Computed values

HSE06 gives AgSe6Br2 [P-1] a calculated least direct gap of 0.69 eV.